| crystal | symmetry | theory | result |
|---|---|---|---|
| VFe5Si4 | P4/mmm | DFT-r2SCAN | energy above the convex hull 79 meV per atom; energy of cohesion 4.90 eV/atom; density of states at the Fermi energy 0.33 per eV per atom; γ$_{band}$ 7.7 mJ/(mol K²); crystal density 7.02 g/cc |
| CuScY$_{2}$ | Pnma, orthorhombic | DFT-r2SCAN | energy above the convex hull 45 meV per atom; energy of cohesion 4.13 eV/atom; density of states at the Fermi energy 0.44 per eV per atom; γ$_{band}$ 4.12 mJ/(mol K²); crystal density 4.73 g/cc |
| Ag6Se2F | C2/m | DFT-r2SCAN | energy above the convex hull 56 meV per atom; energy of cohesion 2.89 eV/atom; density of states at the Fermi energy 0.15 per eV per atom; γ$_{band}$ 3.24 mJ/(mol K²); crystal density 8.51 g/cc |
| La3RhPd2Sn3 | P-62m | DFT-r2SCAN | energy above the convex hull 0.0 meV per atom; energy of cohesion 4.91 eV/atom; density of states at the Fermi energy 0.34 per eV per atom; γ$_{band}$ 7.11 mJ/(mol K²); crystal density 8.48 g/cc; ΔH$_{f}$ (incl. SOC) -0.992 eV/atom |
| Sn$_{3}$MgY | Pbcm, orthorhombic | DFT-r2SCAN | energy above the convex hull 74 meV per atom; energy of cohesion 3.51 eV/atom; density of states at the Fermi energy 0.45 per eV per atom; γ$_{band}$ 5.30 mJ/(mol K²); crystal density 6.13 g/cc; ΔH$_{f}$ (incl. SOC) -0.390 eV/atom |
| Zn$_{3}$Sr$_{2}$Ba | P4/mmm, tetragonal | DFT-r2SCAN | energy above the convex hull 41 meV per atom; energy of cohesion 1.83 eV/atom; density of states at the Fermi energy 0.65 per eV per atom; γ$_{band}$ 9.12 mJ/(mol K²); crystal density 4.58 g/cc |
| Sr3In4 | Immm | DFT-r2SCAN | energy above the convex hull 33 meV per atom; energy of cohesion 2.70 eV/atom; density of states at the Fermi energy 0.42 per eV per atom; γ$_{band}$ 6.93 mJ/(mol K²); crystal density 5.12 g/cc |
| Rh$_{4}$Pd$_{3}$SrO$_{12}$ | Im$\bar{3}$, cubic | DFT-r2SCAN | energy above the convex hull 50 meV per atom; energy of cohesion 4.54 eV/atom; density of states at the Fermi energy 0.56 per eV per atom; γ$_{band}$ 26.6 mJ/(mol K²); crystal density 7.79 g/cc |